Computed values

orthorhombic Y3MgRh3Zn2 in Amm2 was studied in DFT-r2SCAN, where its shear elastic modulus equals 35.3 GPa, its Young modulus equals 94.8 GPa, its Poisson's ratio (μ) equals 0.34, its mass density equals 6.98 g/cm^3, its modulus of hydrostatic compression equals 99.7 GPa and its elastic anisotropy index Aᵁ equals 0.48.